DFT results

orthorhombic Nb4GaC2 in Cmcm, #63 | r²SCAN | imaginary dielectric function ε2 (interband only) at 3 eV: 15 | imaginary dielectric function ε2 (interband only) at 5 eV: 11
hexagonal Ho2Ni12P7 in P-6, #174 | r²SCAN | imaginary dielectric function ε2 (interband only) at 0.5 eV: 92 | imaginary dielectric function ε2 (interband only) at 0.75 eV: 48 | imaginary dielectric function ε2 (interband only) at 1 eV: 41 | imaginary dielectric function ε2 (interband only) at 1.25 eV: 29 | imaginary dielectric function ε2 (interband only) at 1.5 eV: 20 | imaginary dielectric function ε2 (interband only) at 2 eV: 14